Calculated properties

Q: What does GGA-PBEsol give for ordered Zn<sub>0.5</sub>Cd<sub>0.5</sub>S [P-4m2]?
A: The unit cell volume is 87.08 Å³ and the number of atoms in the cell is 4.

Q: What does r²SCAN give for orthorhombic Ga<sub>2</sub>Se<sub>3</sub>?
A: The unit cell volume is 253.1 Å³ and the number of formula units Z is 2.

Task: estimate the GGA-PBEsol result for intermetallic Rh<sub>7</sub>In [Fm-3m].
Answer: unit cell volume (Z = 4) 451.7 Å³

Task: estimate the PET-MAD-S 1.6+D3(BJ) (machine-learned potential) result for Ga3PAsSb [Imm2].
Answer: unit cell volume 281.1 Å³ and number of atoms in the cell 12

Q: What does GGA-PBEsol give for ordered GeS<sub>0.75</sub>Te<sub>0.25</sub> [R-3m]?
A: The unit cell volume (hexagonal axes) is 494.1 Å³ and the number of atoms in the cell is 24.

Task: estimate the GGA-PBEsol result for perovskite-type RbNbO3 [Amm2].
Answer: unit cell volume (Z = 2) 134.4 Å³

Task: estimate the r²SCAN result for Gd<sub>4</sub>TiO<sub>4</sub>Se<sub>4</sub> [C2/m].
Answer: unit cell volume (Z = 2) 512.2 Å³

Q: What does GGA-PBEsol give for VPdSi (vanadium palladium silicide) [P4/nmm]?
A: The unit cell volume is 84.42 Å³ and the number of atoms in the cell is 6.

Task: estimate the PET-OMAD-S (machine-learned potential) result for Al<sub>4</sub>P<sub>2</sub>AsSb [Cm].
Answer: unit cell volume 367.2 Å³, number of formula units Z 2 and volume per atom 22.95 Å³

Task: estimate the r²SCAN result for K<sub>4</sub>NiPdS<sub>4</sub> (potassium nickel palladium sulfide) [C2/m].
Answer: unit cell volume 468.6 Å³, number of formula units Z 2 and volume per atom 23.43 Å³

Q: What does GGA-PBEsol give for La<sub>2</sub>GaAl<sub>2</sub>Ge (lanthanum gallium aluminum germanide) [Amm2]?
A: The unit cell volume (Z = 2) is 279.3 Å³.

Q: What does r2SCAN+rVV10 give for TiMnAu4 [Cmmm]?
A: The unit cell volume (Z = 2) is 199.1 Å³.

Q: What does r²SCAN give for intermetallic La<sub>2</sub>Zn<sub>5</sub>Pb [Cmcm]?
A: The unit cell volume is 702.1 Å³, the number of formula units Z is 4 and the volume per atom is 21.94 Å³.

Q: What does r²SCAN give for Rb<sub>2</sub>ThSnS<sub>4</sub> (rubidium thorium tin sulfide) [P2/m]?
A: The unit cell volume (Z = 1) is 238.5 Å³.

Task: estimate the TM result for ZrTiSi2 [Pmc21].
Answer: unit cell volume (8 atoms) 128.7 Å³

Q: What does PET-OMAD-S (machine-learned potential) give for NaMgSb (sodium magnesium antimonide) [P4/nmm]?
A: The unit cell volume (Z = 2) is 161.8 Å³.

Q: What does PW91 give for CaF2 [P42/mnm]?
A: The unit cell volume (6 atoms) is 97.97 Å³ and the volume per atom is 16.33 Å³.

Q: What does r²SCAN give for YMgSe<sub>2</sub> (yttrium magnesium selenide) [R3m]?
A: The unit cell volume (hexagonal axes, Z = 3) is 270.8 Å³.

Q: What does PET-OMat-S (machine-learned potential) give for intermetallic MnIr<sub>4</sub> [I4/m] (remark: not the ground state)?
A: The unit cell volume (10 atoms) is 141.4 Å³.

Q: What does GGA-PBEsol give for TaWN<sub>2</sub> (tantalum tungsten nitride) [P-6m2]?
A: The unit cell volume (Z = 1) is 41.45 Å³ and the volume per atom is 10.36 Å³.

Task: estimate the r²SCAN result for intermetallic Th<sub>2</sub>Pd<sub>2</sub>Sn [P4/mbm].
Answer: unit cell volume 239.6 Å³, number of formula units Z 2 and volume per atom 23.96 Å³

Q: What does PET-OMat-S (machine-learned potential) give for Ga<sub>3</sub>Al<sub>2</sub>P<sub>5</sub> (gallium aluminum phosphide) [Cm]?
A: The unit cell volume is 417.4 Å³, the number of formula units Z is 2 and the volume per atom is 20.87 Å³.

Q: What does MACE-MPA-0 (machine-learned potential) give for Mo8Al3B [P422]?
A: The unit cell volume (Z = 1) is 173.5 Å³.

Q: What does GGA-PBEsol give for intermetallic MgIn<sub>6</sub>Sn<sub>2</sub> [P-3m1]?
A: The unit cell volume (9 atoms) is 229.0 Å³.